Simulation summary

Calculations on Nb5Mo4Al intermetallic (space group P4/mmm) with r²SCAN yield a plasma energy of 4.44 eV, a root-mean-square Fermi velocity of 5.20 ×10⁵ m/s, a λ × ρ0 of 14.1 ×10⁻¹⁶ Ω m², a lowest free-carrier plasma energy of 3.31 eV, a maximum Drude plasma frequency of 4.91 eV and a ρ0λ along the best axis of 11.9 ×10⁻¹⁶ Ω m².

With r²SCAN, we obtain for CrNiPdPt intermetallic (space group I-4m2) a plasma energy of 4.18 eV, a root-mean-square Fermi velocity of 3.22 ×10⁵ m/s, a λ × ρ0 of 9.90 ×10⁻¹⁶ Ω m², a lowest free-carrier plasma energy of 2.81 eV, a maximum Drude plasma frequency of 4.72 eV and a ρ0λ along the best axis of 8.11 ×10⁻¹⁶ Ω m².